Calculated properties

With r²SCAN, we obtain for Zn5Ni4Y2 [Fmmm, orthorhombic] a resistivity × MFP, worst axis of 25.2 ×10⁻¹⁶ Ω m².

With r²SCAN, we obtain for Pd4Fe [I4/m, tetragonal] a resistivity × MFP, worst axis of 13.5 ×10⁻¹⁶ Ω m² and a transport spin polarization Pt of 47 %.

With r²SCAN, we obtain for Ir3Hf2Yb [P4/mmm, tetragonal] a resistivity × MFP, worst axis of 36.0 ×10⁻¹⁶ Ω m².

Calculations on Ni11Ge2Se4 [P4mm, tetragonal] with r²SCAN+rVV10 yield a resistivity × MFP, worst axis of 353 ×10⁻¹⁶ Ω m² and a transport spin polarization Pt of 1 %.